Calculated properties

1. cubic Mg$_{3}$CdTe$_{4}$ in No. 215, Vac$_{\mathrm{Te}}$: DD-RSH-CAM (2+/0) level relative to the valence band maximum 1.82 eV, (2+/0) level's depth below the conduction band minimum 1.52 eV, (0/−) level relative to the valence band maximum 2.92 eV, (0/−) level's depth below the conduction band minimum 0.41 eV, (−/2−) level relative to the valence band maximum 3.16 eV, (−/2−) level's depth below the conduction band minimum 0.18 eV
2. tetragonal Ag$_{2}$BeGeSe$_{4}$ in No. 82, Ge$_{\mathrm{Se}}$: r²SCAN with HSE06 band edges (0/−) level relative to the valence band maximum 1.14 eV, (0/−) level's depth below the conduction band minimum 0.56 eV
3. NaDySe2 in R-3m, Se vacancy: HSE06 (remark: further charges may be stable; 4f levels left out) (2+/+) level relative to the valence band maximum 1.65 eV, (2+/+) level's depth below the conduction band minimum 0.97 eV, (+/0) level relative to the valence band maximum 2.33 eV, (+/0) level's depth below the conduction band minimum 0.29 eV
4. amorphous LaAlO$_{3}$, Cl$_{\mathrm{O}}$, averaged over sites: HSE06 (remark: this method failed its lab check; a learned potential made the glass; the carrier often lies away from the defect) (+/0) level relative to the valence band maximum 4.70 eV, (+/0) level's depth below the conduction band minimum 0.57 eV, (0/−) level relative to the valence band maximum 4.54 eV, (0/−) level's depth below the conduction band minimum 0.72 eV, (+/−) level relative to the valence band maximum 4.62 eV, (+/−) level's depth below the conduction band minimum 0.65 eV
5. y-Y$_{2}$Si$_{2}$O$_{7}$, P$_{\mathrm{Si}}$, 2e site (0.71, 0.25, 0.13): r²SCAN with HSE06 band edges (+/−) level relative to the valence band maximum 4.76 eV, (+/−) level's depth below the conduction band minimum 2.31 eV
6. rhombohedral ZnTiF$_{6}$ in No. 148, S$_{\mathrm{F}}$: HSE06 (remark: further charges may be stable) (3+/+) level relative to the valence band maximum 3.12 eV, (3+/+) level's depth below the conduction band minimum 3.42 eV, (+/0) level relative to the valence band maximum 3.72 eV, (+/0) level's depth below the conduction band minimum 2.83 eV, (0/−) level relative to the valence band maximum 4.67 eV, (0/−) level's depth below the conduction band minimum 1.87 eV
7. BiScO3 in R3c, Cl on O's site: r²SCAN with HSE06 band edges (remark: further charges may be stable) (+/−) level relative to the valence band maximum 3.45 eV, (+/−) level's depth below the conduction band minimum 0.84 eV
8. cubic NbRhGe in No. 216, Vac$_{\mathrm{Nb}}$: r²SCAN with HSE06 band edges (2−/3−) level relative to the valence band maximum 1.17 eV, (2−/3−) level's depth below the conduction band minimum 0.18 eV
9. Cd2SeS in P-4m2, F on Se's site: r²SCAN+rVV10 with HSE06 band edges (remark: further charges may be stable) (+/−) level relative to the valence band maximum 1.68 eV, (+/−) level's depth below the conduction band minimum 0.08 eV
10. tetragonal Ga$_{2}$TeSe$_{2}$ in No. 109, F$_{\mathrm{Se}}$: HSE06 (+/−) level relative to the valence band maximum 1.37 eV, (+/−) level's depth below the conduction band minimum 1.15 eV
11. tetragonal AgCuZnSiTe$_{4}$ in No. 82, Zn$_{\mathrm{Cu}}$: HSE06 (remark: further charges may be stable) (+/0) level relative to the valence band maximum 0.97 eV, (+/0) level's depth below the conduction band minimum 0.01 eV
12. Mg2AsN3 in Cmc21, Mg vacancy: r²SCAN with HSE06 band edges (remark: further charges may be stable) (0/−) level relative to the valence band maximum 1.76 eV, (0/−) level's depth below the conduction band minimum 2.34 eV, (−/2−) level relative to the valence band maximum 1.86 eV, (−/2−) level's depth below the conduction band minimum 2.24 eV
13. rhombohedral Bi2Te3 in R-3m, Te on Bi's site: r²SCAN+rVV10 with HSE06 band edges (+/−) level relative to the valence band maximum 0.53 eV, (+/−) level's depth below the conduction band minimum 0.32 eV
14. monoclinic Zn$_{2}$Si$_{2}$As$_{3}$P in No. 5, O$_{\mathrm{As}}$, on the 2a site, fractional coordinates 0, 0.27, 0: r²SCAN with HSE06 band edges (+/−) level relative to the valence band maximum 1.18 eV, (+/−) level's depth below the conduction band minimum 0.61 eV
15. trigonal SrAs$_{2}$O$_{6}$ in No. 162, W$_{\mathrm{As}}$: HSE06 (+/0) level relative to the valence band maximum 3.44 eV, (+/0) level's depth below the conduction band minimum 2.15 eV
16. orthorhombic Ba$_{4}$SeS$_{3}$ in No. 65, Vac$_{\mathrm{S}}$, 4e site (0.25, 0.25, 0): r²SCAN+rVV10 with HSE06 band edges (remark: further charges may be stable) (2+/+) level relative to the valence band maximum 1.70 eV, (2+/+) level's depth below the conduction band minimum 1.29 eV, (+/0) level relative to the valence band maximum 2.97 eV, (+/0) level's depth below the conduction band minimum 0.02 eV